Simulation summary

crystal & space group & functional & result & measured \\
\hline
Zr$_{6}$ZnIn & Pm-3 & DFT-r2SCAN & E_above_hull 28 meV/atom; E$_{coh}$ 4.95 eV/atom; electronic DOS g(E$_{F}$) 0.38 per eV per atom; band-structure Sommerfeld coefficient γ$_{band}$ 7.12 mJ/(mol K²); crystallographic density D$_{x}$ 6.99 g/cc & - \\
Hf$_{5}$IrZn$_{4}$ & P4/mmm & DFT-r2SCAN & E_above_hull 45 meV/atom; E$_{coh}$ 4.87 eV/atom; electronic DOS g(E$_{F}$) 0.34 per eV per atom; band-structure Sommerfeld coefficient γ$_{band}$ 7.9 mJ/(mol K²); crystallographic density D$_{x}$ 12.7 g/cc; DFT+SOC formation energy -0.387 eV/atom & - \\
BaGaGe & P-6m2 & DFT-r2SCAN & E_above_hull 9 meV/atom; E$_{coh}$ 3.56 eV/atom; electronic DOS g(E$_{F}$) 0.42 per eV per atom; band-structure Sommerfeld coefficient γ$_{band}$ 2.97 mJ/(mol K²); crystallographic density D$_{x}$ 5.59 g/cc & - \\
TlAgI$_{2}$ & I4/mcm & r2SCAN+rVV10 & vibrational entropy S$_{vib}$ at T = 50 K 70.8 J/(mol K); vibrational entropy S$_{vib}$ at T = 100 K 129.6 J/(mol K); vibrational entropy S$_{vib}$ at T = 200 K 196.0 J/(mol K); vibrational entropy S$_{vib}$ at T = 298 K 235.2 J/(mol K); vibrational entropy S$_{vib}$ at T = 600 K 304.4 J/(mol K); vibrational entropy S$_{vib}$ at T = 1000 K 355.6 J/(mol K) & - \\
Sr2MgTaO6 & Fm-3m & DFT-r2SCAN & E_above_hull 87 meV/atom; E$_{coh}$ 6.04 eV/atom; electronic DOS g(E$_{F}$) 0.33 per eV per atom; band-structure Sommerfeld coefficient γ$_{band}$ 7.8 mJ/(mol K²); crystallographic density D$_{x}$ 6.17 g/cc; DFT+SOC formation energy -3.012 eV/atom & - \\
Ag$_{2}$HgSSnTe$_{3}$ & Cm, monoclinic & r2SCAN+rVV10 & molar heat capacity at constant volume at 50 K 105.6 J/(mol K); molar heat capacity at constant volume at 100 K 156.8 J/(mol K); molar heat capacity at constant volume at 200 K 185.6 J/(mol K); molar heat capacity at constant volume at 298 K 192.8 J/(mol K); molar heat capacity at constant volume at 600 K 197.6 J/(mol K); molar heat capacity at constant volume at 1000 K 199.2 J/(mol K) & - \\
Sc$_{6}$NiP$_{2}$ & P-62m & DFT-r2SCAN & E_above_hull 38 meV/atom; E$_{coh}$ 4.82 eV/atom; electronic DOS g(E$_{F}$) 0.60 per eV per atom; band-structure Sommerfeld coefficient γ$_{band}$ 12.60 mJ/(mol K²); crystallographic density D$_{x}$ 3.82 g/cc & - \\
AgAl$_{5}$ & P-1 & DFT-r2SCAN & E_above_hull 33 meV/atom; E$_{coh}$ 3.45 eV/atom; electronic DOS g(E$_{F}$) 0.34 per eV per atom; band-structure Sommerfeld coefficient γ$_{band}$ 4.80 mJ/(mol K²); crystallographic density D$_{x}$ 4.15 g/cc & - \\
TiPdGe & Pnma & DFT-r2SCAN & E_above_hull 0.0 meV/atom; E$_{coh}$ 4.96 eV/atom; electronic DOS g(E$_{F}$) 0.11 per eV per atom; band-structure Sommerfeld coefficient γ$_{band}$ 0.81 mJ/(mol K²); crystallographic density D$_{x}$ 8.12 g/cc & - \\
TiCr2 & Fd-3m & DFT-r2SCAN & E_above_hull 82 meV/atom; E$_{coh}$ 3.80 eV/atom; electronic DOS g(E$_{F}$) 0.46 per eV per atom; band-structure Sommerfeld coefficient γ$_{band}$ 3.27 mJ/(mol K²); crystallographic density D$_{x}$ 6.35 g/cc & - \\
V$_{6}$O$_{13}$ & Fmmm & r2SCAN+U & E_above_hull 14 meV/atom; electronic DOS g(E$_{F}$) 0.15 per eV per atom; band-structure Sommerfeld coefficient γ$_{band}$ 6.8 mJ/(mol K²); crystallographic density D$_{x}$ 3.95 g/cc & V6O13 (C2/m): density = 3.92 g/cm³ \\
Co2Ni3Cu & P4/mmm & PBEsol+DMFT & electronic specific heat coefficient C$_{el}$/T 116.10 mJ/(mol K²) & - \\